Simulation summary

SrPb₃S₄ (space group R3̄m) (+1% uniaxial strain along [1-100], other dimensions held) was studied in mBEEF, where its E(ε) − E(0) equals 0.634 meV/atom and its uniaxial stress σ (positive in tension) equals 0.917 GPa. Within r2SCAN shifted to the HSE06 gap, K₃Ca(AsO₄)₂ (space group C2/m) is found to have a theoretical onset–gap separation (E_onset − E_gap) of 0.15 eV, a direct absorption onset at α = 10 μm⁻¹ of 2.95 eV, a direct absorption coefficient at 589 nm of 0.00 per μm and a photovoltaic efficiency limit of a 0.5 μm film from direct optical transitions of 5.7 %. Within r2SCAN+rVV10, hexagonal CdS(112̄0) deposited on NbO₂(101) is found to have an interface separation energy of 0.747 J m⁻², a minimum atom–atom distance between film and substrate of 2.25 Å and an interface dipole of 0.501 eV. Within DFT-HSE06, interstitial O in BaLa2O4 (space group Pnma) (remark: further charges may be stable) is found to have an ε(0/2-) − E_v of 2.15 eV and an E_c − ε(0/2-) of 2.39 eV. barium fluorosilicate (space group Fm3̄m) was studied in optB88-vdW, where its theoretical energy gap equals 6.98 eV. Within DFT-r2SCAN, YTaB₄ (101̄3) (space group P6/mmm) is found to have a surface energy per unit area of 2.69 J m⁻². HgAu₂Se₂ (space group C2/m) was studied in r2SCAN+rVV10, where its convex hull distance ΔE_hull equals 37 meV/atom, its E_coh per atom equals 2.85 eV/atom, its theoretical density equals 9.66 g/cm^3 and its formation enthalpy with spin-orbit coupling equals -0.085 eV/atom. ZrIrPdIn (space group F4̄3m) was studied in DFT-r2SCAN, where its modulus of rigidity equals 35.6 GPa, its modulus of elasticity equals 100 GPa, its Poisson ratio (ν) equals 0.41, its theoretical density equals 12 g/cm^3, its bulk modulus equals 179 GPa and its Ranganathan–Ostoja-Starzewski anisotropy index equals 6.7. Within r2SCAN+U, vanadium(III) oxide (space group P2₁/c) is found to have an average Bader volume per V atom of 8.7 Å³ and an average Bader volume per O atom of 12.8 Å³. ScMnAu₂ (space group P4/mmm) was studied in DFT-PBEsol (remark: not the ground state), where its ΔE_f equals -0.35 eV/atom. LaVOTe₂ (space group C2/m) was studied in DFT-r2SCAN, where its resistivity–mean free path product along the worst axis equals 408 ×10⁻¹⁶ Ω m² and its spin polarization of the current equals -36 %. La3Au4Si4 (space group Immm) was studied in DFT-r2SCAN, where its average Bader volume per La atom equals 21.2 Å³, its average Bader volume per Au atom equals 23.1 Å³ and its average Bader volume per Si atom equals 19.4 Å³. P4/nmm LaSF(001) on Pnma Ca2Si(001) was studied in r2SCAN+rVV10 with HSE06 band edges, where its valence band lineup (LaSF measured from Ca₂Si) equals -2.66 eV and its conduction band lineup (LaSF measured from Ca₂Si) equals -0.979 eV. Within r2SCAN+rVV10, GaSb(110) deposited on Rb₂PtS₂(001) is found to have an interface separation energy of 0.291 J m⁻², a minimum atom–atom distance between film and substrate of 3.62 Å and an interface dipole of 2.13 eV. V₅Au₇ (space group C2/m) was studied in PBEsol+SOC (remark: doubtful), where its total magnetic moment per atom equals 0.38 Bohr magnetons per atom. Within r2SCAN+rVV10 with HSE06 band edges, SnSe2 on WSeTe (remark: unreliable, as it has next to no gap) is found to have a conduction band lineup (SnSe₂ measured from WSeTe) of -1.52 eV. ZnCoPdO₄ (0 1 1) (space group Imma) (half a plane of Pd termination above Zn) was studied in DFT-r2SCAN, where its magnetization integrated within the sphere around each topmost Pd atom equals 0.62 μB. Mobile holes (h⁺) in LaAgTiO₄ (space group P4/nmm) was studied in r2SCAN + spin-orbit coupling, where its thermoelectric power at 900 K and a carrier density of 1e+18 cm⁻³ equals 795 uV/K, its thermoelectric power at 900 K and a carrier density of 1e+19 cm⁻³ equals 597 uV/K, its thermoelectric power at 900 K and a carrier density of 1e+20 cm⁻³ equals 400 uV/K and its thermoelectric power at 900 K and a carrier density of 1e+21 cm⁻³ equals 209 uV/K. FeC₆N₂H₄Br₂ (space group Pmc2₁) was studied in r2SCAN+rVV10, where its convex hull distance ΔE_hull equals 243 meV/atom, its E_coh per atom equals 4.95 eV/atom and its theoretical density equals 2.48 g/cm^3. GeV₂Se₅ (space group C2/m) was studied in r2SCAN+rVV10 (remark: the magnetic order is undecided), where its total magnetic moment per atom equals 0.00 Bohr magnetons per atom. Ta₃Nb₄W (space group P4/mmm) was studied in DFT-r2SCAN, where its mean atomic volume equals 17.7 Å³ per atom. Within DFT-r2SCAN, Hf₃ZnN (space group C2/m) is found to have a free-carrier plasma frequency of 2.00 eV, a root-mean-square Fermi velocity of 2.88 ×10⁵ m/s, a resistivity–mean free path product (ρλ) of 39.6 ×10⁻¹⁶ Ω m², a minimum plasma energy ħω_p of 1.67 eV, a plasma frequency along the direction where it is highest of 2.30 eV and a ρλ product along the best axis of 30.4 ×10⁻¹⁶ Ω m². O vacancy in BaGa2Si2O8 (space group C2/c) (site 8f at 0.25 0.12 0.0) was studied in DD-RSH-CAM (remark: further charges may be stable), where its ε(2+/0) − E_v equals 4.44 eV and its E_c − ε(2+/0) equals 4.16 eV. Within r2SCAN shifted to the HSE06 gap, NaSn2(AsO4)3 (space group R-3c) is found to have a direct absorption onset at α = 1 μm⁻¹ of 5.23 eV, a theoretical onset–gap separation (E_onset − E_gap) of 1.13 eV, a direct absorption onset at α = 10 μm⁻¹ of 5.87 eV, a direct absorption coefficient at 589 nm of 0.00 per μm and a photovoltaic efficiency limit of a 0.5 μm film from direct optical transitions of 0.0 %.